NaAg7Ga8Se8S8 (#1) | r2SCANh | calculated band gap including spin-orbit coupling: 1.97 eV | mass per unit volume: 4.97 g cm⁻³ | signed distance to the hull of all other phases (positive above): 9 meV per atom
Pt4Ag5 (#8) | DFT (r2SCAN) | calculated band gap including spin-orbit coupling: 0.00 eV